Ho$_{3}$CuSiS$_{7}$ (#173) was studied in r²SCAN, where its maximum e$_{33}$ over all directions equals 1.65 C m⁻², its maximum longitudinal piezoelectric strain coefficient equals 36.3 pC/N, its largest shear component of the piezoelectric strain tensor equals 40.0 pC/N, its hydrostatic d coefficient magnitude equals 9.0 pC/N, its longitudinal g$_{max}$ equals 166 mV m/N and its highest thickness coupling coefficient k_t² equals 17.2 %.